## Ni₆CuZn₅ in Immm
r²SCAN results
optical reflectivity R at 450 nm: 46 %
optical reflectivity R at 550 nm: 57 %
optical reflectivity R at 633 nm: 63 %
optical reflectivity R at 650 nm: 63 %